DFT results

[r2SCAN+rVV10] CrSeS in P63mc, no. 186: average vibrational frequency of the chromium atoms = 261 cm^-1, average vibrational frequency of the selenium atoms = 160 cm^-1, average vibrational frequency of the sulfur atoms = 274 cm^-1
[r2SCAN] Ag2CuSbS4 in I-42m, no. 121: average phonon wavenumber = 166 cm^-1, Debye temperature from the mean lattice vibrational frequency = 318 K, largest gap in the vibrational density of states (VDOS) = 48 cm^-1, E_ZPE = 30.8 meV/atom, specific heat at constant volume at 298 K = 0.351 J/g·K